Task: estimate the PET-OMat-S (machine-learned potential) result for Ag1 Bi4 Li1 Nd2 [P4̄m2, tetragonal].
Answer: unit cell volume (8 atoms) 223.0 Å³

Q: What does r2SCAN give for Fe1 Ga1 Mn1 Ni5 [Amm2, orthorhombic] (remark: doubtful)?
A: The unit cell volume (Z = 2) is 183.6 Å³.

Task: estimate the r2SCAN+rVV10 result for Ba4SrO5 [R-3m].
Answer: unit cell volume (hexagonal axes) 604.8 Å³ and number of formula units Z 3

Q: What does r2SCAN give for Pb3 S2 Sn2 Te3 [Cm, monoclinic]?
A: The unit cell volume is 620.1 Å³ and the number of formula units Z is 2.

Task: estimate the HISS+SOC result for S4 Sc4 Se1 Te1 [C2/m, monoclinic].
Answer: unit cell volume 478.9 Å³ and number of formula units Z 2

Q: What does PBEsol give for Al1 In4 P5 [R3m, rhombohedral]?
A: The unit cell volume (hexagonal axes) is 730.6 Å³, the number of atoms in the cell is 30 and the volume per atom is 24.35 Å³.

Q: What does rev-vdW-DF2 give for Pt3 S5 Te1 [Cm, monoclinic]?
A: The unit cell volume (Z = 2) is 353.9 Å³.

Task: estimate the r2SCAN result for TaOsP [F-43m].
Answer: unit cell volume (Z = 4) 188.8 Å³

Task: estimate the r2SCAN result for Cu1 Se3 Sn1 Sr1 [P2₁/m, monoclinic].
Answer: unit cell volume 307.0 Å³ and number of atoms in the cell 12

Q: What does PBE+rVV10L give for MnCo [P4/mmm]?
A: The unit cell volume (Z = 1) is 21.21 Å³.

Task: estimate the r2SCAN result for Ba1 Ca1 S4 [P2/c, monoclinic].
Answer: unit cell volume 319.6 Å³ and number of formula units Z 2

Task: estimate the r2SCAN+SOC result for Nb5MoSn2 [P-4m2].
Answer: unit cell volume (8 atoms) 145.9 Å³

Task: estimate the r2SCAN result for Al2 Ga1 Pb1 Pt12 [I4/mmm, tetragonal].
Answer: unit cell volume (Z = 2) 493.5 Å³

Q: What does r2SCAN+rVV10 give for Ge1 Hf1 S1 [P4/nmm, tetragonal]?
A: The unit cell volume is 103.2 Å³, the number of atoms in the cell is 6 and the volume per atom is 17.20 Å³.

Task: estimate the HISS result for Ag3 As1 S2 Te2 [C2, monoclinic].
Answer: unit cell volume 426.2 Å³, number of atoms in the cell 16 and volume per atom 26.64 Å³

Q: What does rVV10 give for Ca1 Fe2 I6 [C2/m, monoclinic]?
A: The unit cell volume (18 atoms) is 627.2 Å³ and the volume per atom is 34.84 Å³.

Task: estimate the PW91 result for Si4 Ti1 V1 [F222, orthorhombic].
Answer: unit cell volume 325.8 Å³ and number of formula units Z 4

Q: What does PBEsol give for Ruddlesden–Popper Sr₃Ti₂O₇ [I4/mmm, tetragonal]?
A: The unit cell volume (Z = 2) is 305.6 Å³.

Q: What does r2SCAN give for Bi1 La1 O3 [Pnma, orthorhombic]?
A: The unit cell volume (Z = 4) is 343.3 Å³.

Q: What does EAM (force field) give for Co6 Fe1 Pt7 [P4/mmm, tetragonal]?
A: The unit cell volume (Z = 1) is 180.2 Å³ and the volume per atom is 12.87 Å³.

Task: estimate the r2SCAN result for Cu4P4As7N [P1].
Answer: unit cell volume 295.4 Å³, number of atoms in the cell 16 and volume per atom 18.46 Å³

Task: estimate the r2SCAN+U result for FeMoO3 [P63/mmc].
Answer: unit cell volume 115.1 Å³, number of atoms in the cell 10 and volume per atom 11.51 Å³

Q: What does r2SCAN give for ScVWO7 [R3m]?
A: The unit cell volume (hexagonal axes, 30 atoms) is 620.7 Å³.

Q: What does PET-OMAD-S (machine-learned potential) give for AgCuAl2 [P2/m]?
A: The unit cell volume (Z = 1) is 58.94 Å³.

Task: estimate the PBE result for Ba2 Ca1 O6 U1 [P2₁/c, monoclinic].
Answer: unit cell volume 334.4 Å³ and number of formula units Z 2

Q: What does PET-OMAD-S (machine-learned potential) give for CsCl-type ZnY?
A: The unit cell volume is 43.65 Å³ and the number of formula units Z is 1.

Task: estimate the r2SCAN+D3(BJ) result for C10H6Br2N4 [P-1].
Answer: unit cell volume 535.7 Å³, number of formula units Z 2 and volume per atom 12.17 Å³

Task: estimate the PET-OMat-S (machine-learned potential) result for Al4 As2 P1 Sb1 [I4̄2m, tetragonal].
Answer: unit cell volume (16 atoms) 388.8 Å³ and volume per atom 24.30 Å³

Q: What does r2SCAN give for Am2 Ba1 O6 Sr1 [P2₁/m, monoclinic]?
A: The unit cell volume is 323.4 Å³, the number of formula units Z is 2 and the volume per atom is 16.17 Å³.

Task: estimate the PBEsol result for InCo4NiSe8 [F-43m].
Answer: unit cell volume (56 atoms) 1011 Å³

Q: What does r2SCAN give for Cu2 Sb2 Tl1 [I4/mmm, tetragonal]?
A: The unit cell volume (10 atoms) is 229.9 Å³.

Q: What does r2SCAN give for Sr3SeO6 [Cc]?
A: The unit cell volume (120 atoms) is 1616 Å³.